Computed values

Calculations on Be1 N2 Pb1 (I-42d) with LDA yield a conventional cell volume of 183.8 Å³, a number of formula units Z of 4 and a volume per atom of 11.49 Å³.
With r2SCAN, we obtain for Be1 F1 H1 O1 (Cc) a unit-cell volume (16 atoms) of 139.4 Å³.
With r2SCAN, we obtain for KPt3AlO8 (R-3m) a unit cell volume (hexagonal axes) of 602.5 Å³ and a number of atoms in the cell of 39.
Calculations on Ge3Te4 (R-3m) with r2SCAN yield a cell volume (hexagonal axes) of 589.5 Å³, a number of formula units Z of 3 and a volume per atom of 28.07 Å³.
Calculations on Co1 Cu2 Ni2 (Imm2) with PBEsol yield a unit cell volume of 107.4 Å³ and a number of atoms in the cell of 10.
With PBE, we obtain for Nb1 Sb2 (C2/m) a cell volume (Z = 4) of 276.4 Å³.
Calculations on Al2 Bi1 P1 (R3m) with PBE yield a volume of the conventional unit cell (hexagonal axes, 12 atoms) of 317.3 Å³.
With r2SCAN, we obtain for Be1 Ga2 Si1 Sr2 (P-6m2) a volume of the unit cell (Z = 1) of 142.3 Å³.
With PET-OMat-S (machine-learned potential), we obtain for Ag1 Al4 Co4 Cu1 (Pm) a cell volume (Z = 1) of 130.3 Å³.
With PBEsol, we obtain for low quartz (SiO2) a cell volume (9 atoms) of 115.5 Å³.
Calculations on ScAl3N4 (Cm) with HSE06 yield a unit cell volume of 181.0 Å³ and a number of formula units Z of 2.
With r2SCAN, we obtain for Cr3 O8 Tl1 (C2/m) a volume of the conventional unit cell of 364.8 Å³ and a number of formula units Z of 2.